1. CsScNpS5 in Cmcm: r²SCAN+rVV10 net spin moment 0.38 μB per atom
2. Co3ZnC(110) surface in Pm-3m, terminated by 2 Co, with CoZnC beneath: r2SCAN E_vac − EF 4.26 eV
3. Sr4Au5Zn2 in P2/m: r2SCAN Au 5d orbital occupancy per atom 9.9, centre of gravity of the occupied Au 5d states with respect to the Fermi energy -4.65 eV, Zn 3d orbital occupancy per atom 10, centre of gravity of the occupied Zn 3d states with respect to the Fermi energy -7.65 eV
4. Sc2FeZn3 in R-3m: r2SCAN average Bader charge of Sc 1.45 e, average Bader charge of Fe -0.67 e, average Bader charge of Zn -0.74 e
5. Zr2TiS3Se3, Sc dopant on a Zr site (next to 3 S and 3 Se) in a sheet, sublattice concentration 1/6: HSE06 calculated max. energy gap near EF 0.960 eV, calculated E_gap (HOMO-LUMO) 0.000 eV
6. CsAgF5 in Immm: r2SCAN electron effective mass along a 0.049 mₑ, me* along c 17 mₑ, electron m* (∥ b) 32 mₑ
7. melt-quenched amorphous In–Ga–Zn–O (14.3 at.% In, 14.3 at.% Ga, 14.3 at.% Zn and 57.1 at.% O), N$_{\mathrm{O}}$ defect, site-to-site average: HSE06 (remark: this method failed its lab check; a learned potential made the glass) effective on-site correlation energy U at charge 0 -0.11 eV
8. ZrCo3Al2 in P4/mmm: r2SCAN interband imaginary permittivity ε″ at 3 eV 13, interband imaginary permittivity ε″ at 5 eV 12
9. SrHf(BO3)2 in R-3, (01-12) surface, ending in O over B, O, O and SrHf, from the bulk band edges: r2SCAN surface EA 1.80 eV
10. TmSnGe in Cmcm: r2SCAN interband imaginary permittivity ε″ at 3 eV 17, interband imaginary permittivity ε″ at 5 eV 9.4
11. TiZnAl6 in P4/mmm: r2SCAN E_form -0.16 eV per atom
12. rutile-type iridium oxide: PBEsol + SOC energy of the highest-frequency phonon mode 95 meV
13. CsCl-type RhGa(111) surface, Rh-terminated, with Ga beneath: r2SCAN E_vac − EF 4.59 eV
14. ZnAs2 in P21/c, N on As's site, site 4e at 0.07 0.74 0.89, in the growth that favours it most: r²SCAN with HSE06 band edges charge-state +2 formation energy (EF at the VB maximum) 2.73 eV, charge-state +1 formation energy (EF at the VB maximum) 2.24 eV, charge-state 0 formation energy (EF at the VB maximum) 2.01 eV, charge-state -2 formation energy (EF at the VB maximum) 4.59 eV
15. ZnPtF6 in R-3, 300 K: r2SCAN lattice thermal conductivity along the a axis 6.0 W/(m K), lattice thermal conductivity along the b axis 6.0 W/(m K), lattice thermal conductivity along the c axis 8.6 W/(m K)
16. CaPd2Ge2(103) surface in I4/mmm, Pd-terminated, with Ge beneath: r2SCAN isotropic surface stress f (tensile positive) 0.5 N/m